With SevenNet-0 (machine-learned potential), we obtain for Rh2MnZr [Fm-3m, no. 225] a volume of the unit cell of 259.3 Å³ and a number of formula units Z of 4.

With MACE-MPA-0 (machine-learned potential), we obtain for Y2AuAgO4 [P-6m2, no. 187] a volume of the unit cell (Z = 1) of 137.4 Å³.

Calculations on LiAlPBr [P63mc] with PBEsol yield a volume of the unit cell (Z = 2) of 191.2 Å³ and a volume per atom of 23.91 Å³.

With r2SCAN+rVV10, we obtain for Au4SiSe4 [Pban] a volume of the unit cell (Z = 2) of 482.8 Å³.

Calculations on Ni5MoTaW [Cm, no. 8] with HSE06 yield a volume of the unit cell (16 atoms) of 201.2 Å³ and a volume per atom of 12.58 Å³.

Calculations on RhAlF6 [R-3, no. 148] with r2SCAN yield a volume of the unit cell (hexagonal axes) of 266.7 Å³ and a number of atoms in the cell of 24.

With r2SCAN, we obtain for ZnAlPSe [Pmn21] a volume of the unit cell (16 atoms) of 351.2 Å³.

With r2SCAN, we obtain for AgBaSeF [P4/nmm, no. 129] a volume of the unit cell of 179.9 Å³ and a number of formula units Z of 2.